{"compound": "intermetallic La3PtIn11", "space_group": "P4/mmm, no. 123", "method": "DFT-r2SCAN", "ΔE_hull [meV per atom]": 2, "atomisation energy per atom [eV atom⁻¹]": 3.53, "DOS at the Fermi level [per eV per atom]": 0.43, "Sommerfeld parameter γ from the bare DOS at EF [mJ/(mol K²)]": 15.0, "mass density [g/cm³]": 8.01, "energy of formation including the spin-orbit interaction [eV atom⁻¹]": -0.603}
{"compound": "Mn2ScZrS6", "space_group": "R3", "method": "DFT-r2SCAN", "ΔE_hull [meV per atom]": 90, "atomisation energy per atom [eV atom⁻¹]": 4.86, "DOS at the Fermi level [per eV per atom]": 0.22, "Sommerfeld parameter γ from the bare DOS at EF [mJ/(mol K²)]": 5.3, "mass density [g/cm³]": 3.61}
{"compound": "intermetallic Ca8Mg2Au", "space_group": "C2/m, no. 12", "method": "DFT-r2SCAN", "ΔE_hull [meV per atom]": 52, "atomisation energy per atom [eV atom⁻¹]": 2.30, "DOS at the Fermi level [per eV per atom]": 1.08, "Sommerfeld parameter γ from the bare DOS at EF [mJ/(mol K²)]": 28.0, "mass density [g/cm³]": 2.45, "energy of formation including the spin-orbit interaction [eV atom⁻¹]": -0.173}
{"compound": "RuRhPt2", "space_group": "I-4m2", "method": "DFT-r2SCAN", "ΔE_hull [meV per atom]": 26, "atomisation energy per atom [eV atom⁻¹]": 5.79, "DOS at the Fermi level [per eV per atom]": 1.05, "Sommerfeld parameter γ from the bare DOS at EF [mJ/(mol K²)]": 9.88, "mass density [g/cm³]": 17.12, "energy of formation including the spin-orbit interaction [eV atom⁻¹]": -0.012}
{"compound": "silver gold bromide (Ag2AuBr6)", "space_group": "P2_1/c, no. 14", "method": "r²SCAN+rVV10", "ΔE_hull [meV per atom]": 24, "atomisation energy per atom [eV atom⁻¹]": 2.39, "DOS at the Fermi level [per eV per atom]": 0.31, "Sommerfeld parameter γ from the bare DOS at EF [mJ/(mol K²)]": 6.66, "mass density [g/cm³]": 5.89, "energy of formation including the spin-orbit interaction [eV atom⁻¹]": -0.274}
{"compound": "intermetallic BaHg2Tl2", "space_group": "P4_2/mnm, no. 136", "method": "DFT-r2SCAN", "ΔE_hull [meV per atom]": 0.0, "atomisation energy per atom [eV atom⁻¹]": 1.82, "DOS at the Fermi level [per eV per atom]": 0.42, "Sommerfeld parameter γ from the bare DOS at EF [mJ/(mol K²)]": 5.00, "mass density [g/cm³]": 10.32, "energy of formation including the spin-orbit interaction [eV atom⁻¹]": -0.433}
{"compound": "yttrium palladium germanide (YPdGe2)", "space_group": "R-3m, no. 166", "method": "DFT-r2SCAN", "ΔE_hull [meV per atom]": 60, "atomisation energy per atom [eV atom⁻¹]": 4.74, "DOS at the Fermi level [per eV per atom]": 0.29, "Sommerfeld parameter γ from the bare DOS at EF [mJ/(mol K²)]": 2.72, "mass density [g/cm³]": 7.35}
{"compound": "intermetallic IrBi4", "space_group": "I4_1/a, no. 88", "method": "r²SCAN+rVV10", "ΔE_hull [meV per atom]": 124, "atomisation energy per atom [eV atom⁻¹]": 3.47, "DOS at the Fermi level [per eV per atom]": 0.37, "Sommerfeld parameter γ from the bare DOS at EF [mJ/(mol K²)]": 4.40, "mass density [g/cm³]": 12.15, "energy of formation including the spin-orbit interaction [eV atom⁻¹]": 0.142}
{"compound": "intermetallic La2Ni4Ga3", "space_group": "Cmce, no. 64", "method": "DFT-r2SCAN", "ΔE_hull [meV per atom]": 78, "atomisation energy per atom [eV atom⁻¹]": 4.36, "DOS at the Fermi level [per eV per atom]": 0.71, "Sommerfeld parameter γ from the bare DOS at EF [mJ/(mol K²)]": 15.03, "mass density [g/cm³]": 7.97}
{"compound": "intermetallic Nb5Ru6Ga", "space_group": "C2/m, no. 12", "method": "DFT-r2SCAN", "ΔE_hull [meV per atom]": 60, "atomisation energy per atom [eV atom⁻¹]": 6.41, "DOS at the Fermi level [per eV per atom]": 0.72, "Sommerfeld parameter γ from the bare DOS at EF [mJ/(mol K²)]": 20.3, "mass density [g/cm³]": 10.26}
{"compound": "intermetallic Y3Zn11", "space_group": "Immm, no. 71", "method": "DFT-r2SCAN", "ΔE_hull [meV per atom]": 0.0, "atomisation energy per atom [eV atom⁻¹]": 2.42, "DOS at the Fermi level [per eV per atom]": 0.41, "Sommerfeld parameter γ from the bare DOS at EF [mJ/(mol K²)]": 13.6, "mass density [g/cm³]": 6.71}
{"compound": "intermetallic Hf2TiPd9", "space_group": "P4/mmm, no. 123", "method": "DFT-r2SCAN", "ΔE_hull [meV per atom]": 12, "atomisation energy per atom [eV atom⁻¹]": 5.32, "DOS at the Fermi level [per eV per atom]": 0.16, "Sommerfeld parameter γ from the bare DOS at EF [mJ/(mol K²)]": 4.7, "mass density [g/cm³]": 12.21, "energy of formation including the spin-orbit interaction [eV atom⁻¹]": -0.794}